Simulation summary

Crystal	Symmetry	Functional	Result
La<sub>2</sub>Rh<sub>3</sub>InGe<sub>4</sub>	No. 115	r²SCAN	minimum Rh–Ge interatomic distance 2.43 Å; minimum In–Ge interatomic distance 2.70 Å; minimum La–Ge interatomic distance 3.28 Å
SrCa<sub>3</sub>Cu<sub>2</sub>O<sub>6</sub>	No. 8	r²SCAN and HSE06	static dielectric constant 12.9